compound & space group & method & result \\
\hline
YMnInSe$_3$ & Cmcm & r2SCAN+rVV10 & unit cell volume (24 atoms) 635.3 Å³ \\
TiPt$_3$Au$_2$ & Cmmm & HISS+SOC & unit cell volume 187.0 Å³; number of formula units Z 2 \\
Na$_3$Li$_{12}$ScV$_{15}$O$_{45}$(BO$_3$) & P1 & PBEsol & unit cell volume (Z = 1) 959.2 Å³ \\
HgSiNP & P3m1 & rSCAN & unit cell volume (Z = 1) 69.01 Å³; volume per atom 17.25 Å³ \\